Computed values

lithium aluminum disulfide (LiAlS2) (space group P212121, No. 19) was studied in DFT (r2SCAN), where its cell volume V (Z = 4) equals 327.4 Å³.
C2H4N8O6 (space group P-1) was studied in r2SCAN+rVV10, where its unit cell volume (Z = 2) equals 411.2 Å³.
Within DFT (PBEsol), the strontium iridium germanide SrIrGe3 (space group Fmm2, No. 42) is found to have a conventional cell volume of 398.6 Å³, a number of formula units Z of 4 and a volume per atom of 19.93 Å³.
Sr2O(CN2) (space group C2/c, No. 15) was studied in rev-vdW-DF2, where its unit cell volume equals 386.9 Å³, its number of atoms in the cell equals 24 and its volume per atom equals 16.12 Å³.
the lithium manganese tungsten oxide Li4MnW3O12 (space group P2, No. 3) was studied in r2SCAN+U, where its unit cell volume (20 atoms) equals 220.8 Å³ and its volume per atom equals 11.04 Å³.
Within PET-OMAD-S (machine-learned potential), the cesium tungsten nitride CsW2N6 (space group Fd-3m, No. 227) is found to have a unit cell volume (72 atoms) of 1220 Å³.
lithium sulfide (Li2S) (space group P63/mmc, No. 194) was studied in HSE06+D3, where its unit cell volume (6 atoms) equals 85.74 Å³.
WNi2Al intermetallic (space group Fm-3m, No. 225) was studied in DFT (r2SCAN), where its conventional cell volume equals 201.6 Å³ and its number of atoms in the cell equals 16.
Within hybrid DFT (HSE06), rubidium hexafluorotantalate (RbTaF6) (space group R-3, No. 148) is found to have a volume of the conventional unit cell (hexagonal axes) of 430.6 Å³, a number of formula units Z of 3 and a volume per atom of 17.94 Å³.
Within PET-MAD-S 1.6 (machine-learned potential), calcium thioaluminate (CaAl2S4) (space group I422, No. 97) is found to have a cell volume (Z = 2) of 308.5 Å³ and a volume per atom of 22.04 Å³.
Within DFT-LDA, ZrTiGeS6 (space group P3m1) is found to have a unit cell volume (Z = 1) of 168.2 Å³.
Within DFT (PBEsol), the molybdenum iridium nickel silicide Mo2Ir2NiSi4 (space group P3m1, No. 156) is found to have a cell volume V of 136.8 Å³ and a number of formula units Z of 1.
Within DFT (r2SCAN), Ca2Rh3 intermetallic (space group Immm, No. 71) is found to have a unit cell volume of 203.3 Å³ and a number of formula units Z of 2.
Within CHGNet 0.3.0 (machine-learned potential), ordered Hf0.5Ti0.5O2 (space group P-421m, No. 113) is found to have a unit cell volume of 140.0 Å³ and a number of atoms in the cell of 12.
α-Sr2VO4 (space group I4/mmm) was studied in DFT (PBEsol), where its conventional cell volume (14 atoms) equals 178.7 Å³.
the tantalum niobium phosphide TaNb2P3 (space group Cm, No. 8) was studied in DFT (PBE), where its unit cell volume equals 383.2 Å³ and its number of formula units Z equals 4.
HgInAsSe (space group R3m, No. 160) was studied in r2SCAN+rVV10, where its unit cell volume (hexagonal axes) equals 342.5 Å³ and its number of atoms in the cell equals 12.
Within DFT (r2SCAN), the thallium strontium lead fluoride Tl2Sr3Pb2F12 (space group C2/m, No. 12) is found to have a cell volume (38 atoms) of 705.7 Å³.
Within optPBE-vdW, GaTeCl (space group P21/m) is found to have a cell volume of 189.5 Å³ and a number of formula units Z of 2.
the bismuth platinum gallium oxide BiPtGaO6 (space group P-31c, No. 163) was studied in DFT (r2SCAN), where its unit cell volume equals 207.0 Å³, its number of atoms in the cell equals 18 and its volume per atom equals 11.50 Å³.
SnSiC (space group P-3m1, No. 164) was studied in DFT (r2SCAN), where its cell volume (6 atoms) equals 107.2 Å³ and its volume per atom equals 17.86 Å³.
Within hybrid DFT (HSE06), Sr6GaN5 (space group P63/mcm) is found to have a unit-cell volume of 498.5 Å³, a number of formula units Z of 2 and a volume per atom of 20.77 Å³.
Within r2SCAN+rVV10, CaGaGeH (space group P3m1) is found to have a cell volume of 68.88 Å³ and a number of atoms in the cell of 4.
Pd2AgSn intermetallic (space group Fm-3m, No. 225) was studied in SevenNet-l3i5 (machine-learned potential), where its unit-cell volume equals 276.0 Å³ and its number of formula units Z equals 4.
Within DFT (r2SCAN), xenotime-type neodymium phosphate is found to have a cell volume V (24 atoms) of 314.9 Å³ and a volume per atom of 13.12 Å³.
MnGe2F6 (space group C2/c) was studied in r2SCAN+U, where its volume of the unit cell (36 atoms) equals 538.6 Å³.
Mn3Fe3Ni2 intermetallic (space group P4mm, No. 99) was studied in MEAM (force field), where its unit-cell volume (Z = 1) equals 95.16 Å³.
Within r2SCAN+rVV10, the yttrium silver telluride Y2AgTe (space group Cmcm, No. 63) is found to have a cell volume (Z = 4) of 429.4 Å³.
Within r2SCAN+rVV10, K8H3O (space group R-3m, No. 166) is found to have a volume of the unit cell (hexagonal axes, Z = 3) of 1265 Å³.
AgCu2PS4 (space group I-42m, No. 121) was studied in PBE0, where its cell volume V equals 299.5 Å³ and its number of formula units Z equals 2.
Er2Fe2CoSn5 intermetallic (space group Ibam, No. 72) was studied in DFT (PBE), where its cell volume V equals 814.4 Å³ and its number of formula units Z equals 4.
Within r2SCAN+SOC, Ba8SbAs3 (space group Amm2) is found to have a conventional cell volume (24 atoms) of 950.4 Å³.